r2SCAN meta-GGA run on CaCu4Ga (space group P-6m2) finished: CIELAB lightness L* = 83, CIELAB a* = 3, CIELAB b* = 9, C*ab = 10
r2SCAN meta-GGA run on MgAg3Au4 (space group I4/mmm) finished: plasma energy = 7.94 eV, r.m.s. Fermi speed = 12.5 ×10⁵ m/s, product of resistivity and mean free path = 10.0 ×10⁻¹⁶ Ω m², minimum unscreened plasma frequency = 7.53 eV, largest principal value of ωp = 8.13 eV, ρλ product along the best axis = 9.58 ×10⁻¹⁶ Ω m²
r2SCAN meta-GGA run on trigonal AcGeIrO₆ (space group P3̄1c, No. 163) finished: me* = 38.00 m₀
r²SCAN+U run on tetragonal CrGaMgO₄ (space group P4₁22, No. 91) finished: cell volume per atom = 10.1 Å³/atom